DFT results

compound; space group; case; functional; result
Bi5CoFe4O15; P1; -; r2SCAN+U; volume 12 Å³/atom
RuAl8; -; (100) film, about 13 Å thick ({110} on the underlying cubic axes), with Ga for the outermost Al; DFT-r2SCAN; work function 4.2 eV